DFT results

## Ti7TaN8 (space group Fm-3m)
r2SCAN results
maximum phonon energy: 78 meV

## Hg5SSeTe3 (space group R3m, rhombohedral)
r²SCANh results
computed bandgap energy: 0.00 eV

## HoAl3(BO3)4 (holmium aluminum borate) (space group R32, rhombohedral), (11-23)-oriented surface, O (out of Al2BO) termination above half a layer of B, Ho, half a layer of O, O, O (out of 3 O), AlBO (out of Al2BO), 2 O, half a layer of O and Al, from the bulk band edges
r2SCAN results
remark: 4f levels left out
surface ionisation energy: 7.56 eV

## FrAlTe2 (space group C2/c, monoclinic)
r²SCAN + SOC results
energy separation of the spin-split valence bands: 0.00 meV
linear-in-k valence-band spin-splitting parameter: 0.00 eV Å
conduction band spin-splitting energy: 0.00 meV
spin-splitting coefficient αCB: 0.00 eV Å

## NaAsF6 (space group Fm-3m), holes
r²SCAN + SOC results
remark: The holes are so heavy that they may hop rather than move in bands, which the calculation assumes
maximum S²σ/τ at 300 K: 20 ×10¹⁰ W/(m K² s)
maximum S²σ/τ at 600 K: 18 ×10¹⁰ W/(m K² s)
maximum S²σ/τ at 900 K: 15 ×10¹⁰ W/(m K² s)

## Ba3SrTa2O9 (01-11) (space group P-3m1, trigonal), BaO termination above Ba, from the bulk band edges
HSE06 results
CBM depth below vacuum: -0.46 eV

## Rb2In2(Te4O10)(TeO3)2 (space group P-1, triclinic)
r²SCAN + SOC results
energy separation of the spin-split valence bands: 0.00 meV
linear-in-k valence-band spin-splitting parameter: 0.00 eV Å
conduction band spin-splitting energy: 0.00 meV
spin-splitting coefficient αCB: 0.00 eV Å

## AlBN2 (space group Cm), +0.5% biaxial strain in the (010) plane
PBEsol on HSE06 bands + SOC results
directionally averaged electron mobility at 300 K: 39.95 cm²/Vs
300 K electron mobility averaged within the strain plane: 28.41 cm²/Vs
electron drift mobility at 300 K, perpendicular to the strain plane: 63.04 cm²/Vs
hole mobility at 300 K averaged over x, y and z: 12.20 cm²/Vs
μh (strain-plane average, 300 K): 1.875 cm²/Vs
mobility of holes along the normal to the strained plane at T = 300 K: 32.84 cm²/Vs

## LaCdNpO6 (space group P-31c)
r2SCAN results
energy above the convex hull: 77 meV/atom
atomization energy per atom: 5.59 eV atom⁻¹
mass density: 6.90 g/cc
spin-orbit-corrected formation energy per atom: -2.704 eV atom⁻¹

## KLiCrO4 (space group Pna21, orthorhombic)
r²SCAN shifted to the HSE06 gap results
n(0): 1.85
ε_inf: 3.44
589 nm refractive index: 1.91
Δn (long-wavelength limit): 0.007
birefringence value (Δn) at λ = 589 nm: 0.008
Abbe no.: 19

## C3H5N5O3Zn (space group Cc)
r²SCAN+rVV10 and r²SCAN results
highest longitudinal piezoelectric constant e: 0.24 C/m²
maximum e31,f: 0.59 C/m²

## PbFCl-type zirconium oxysulfide (1 0 0), ZrOS termination above ZrOS
r2SCAN results
surface energy: 0.96 J/m2

## Tl2ZnF4 (space group I4/mmm), (100) surface, 4.1 Å film
HSE06 results
computed bandgap energy: 5.59 eV

## Hg2InBi5 (2 2 -1) (space group Cm, monoclinic)
r²SCAN+rVV10 results
surface energy: 0.46 J/m2

## Ba2MgS3 (space group Pnma, orthorhombic), at 300 kelvin
r²SCAN+rVV10 results
lattice thermal conductivity (κl) along [100]: 2.2 W/m·K
phonon thermal conductivity along b: 3.3 W/m·K
c-axis lattice thermal conductivity: 1.8 W/m·K

## HgIn2Bi (space group Fm-3m, cubic)
r²SCAN+rVV10 results
Re εr at 633 nm wavelength: 7.3
ε″(633 nm): 49

## PdS2O6F2 (palladium(II) fluorosulfate) (space group P-3, trigonal)
r²SCAN+rVV10 results
VB effective density of states at 300 K: 4.1e+20 cm⁻³
energy offset ΔE to the next same-spin valence band: 0.24 eV
energy distance to the opposite-spin VBM: 0.64 eV

## KTlS (space group P3m1)
PBEsol results
remark: without LO-TO splitting
highest optical phonon frequency at Γ: 216 cm⁻¹

## Sr3Au (space group Pnma, orthorhombic)
r2SCAN results
mass density: 4.60 g/cc

## SrCaSn2As2 (space group P4mm, tetragonal), Mössbauer hyperfine parameters of 119Sn
r²SCAN+rVV10 results
mean isomer shift δ with respect to CaSnO3 or SnO2: 2.34 mm/s

## TlGdMo2O8 (space group P-3m1, trigonal)
r²SCAN shifted to the HSE06 gap results
index of refraction at 589 nm for light polarized perpendicular to the c-axis: 1.93
c-axis refractive index at 589 nm: 1.97

## Na2Hf2ZrS6 (space group C2/m, monoclinic)
r2SCAN results
Hf quadrupolar coupling constant CQ (absolute value): 479 MHz
highest-frequency Hf NQR line: 102 MHz
principal EFG component Vzz at the Zr site: -1.72 ×10²¹ V/m²
EFG asymmetry parameter η at the Zr site: 0.44
Zr quadrupolar coupling constant CQ (absolute value): 7.33 MHz
highest-frequency Zr NQR line: 2.13 MHz

## Ag3PS4 (space group Pmn21), self-trapped electron
r2SCAN results
remark: no self-trapped carrier was found
polaron self-trapping energy: 0.00 eV

## Ag2HgSnS4 (0 0 1) (space group I-42m, tetragonal), half a layer of Ag termination above 2 S
r²SCAN+rVV10 results
tensile surface stress τ averaged over in-plane directions: 0.2 N/m